Calculated properties

compound, symmetry, case, method, result
Hf2RuCu, #225, +0.8% strain applied along the [110] axis, PET-OMAD-S (machine-learned potential), lowest optical phonon at the zone centre (negative if imaginary) 91.21 cm⁻¹
CsHgZn3As3, Pmm2, -, DFT-r2SCAN, lowest optical phonon at the zone centre (negative if imaginary) -62.69 cm⁻¹
WPtS3Te, #156, fixed VPtS3Te cell, rVV10, lowest optical phonon at the zone centre (negative if imaginary) 24.55 cm⁻¹
KGaC2O6, #148, fixed KAlC2O6 cell, DFT-PBEsol, lowest optical phonon at the zone centre (negative if imaginary) 125.3 cm⁻¹; mean electronic relative permittivity 2.839; long-wavelength refractive index (mean over directions) 1.685; birefringence (extraordinary less ordinary index) -0.239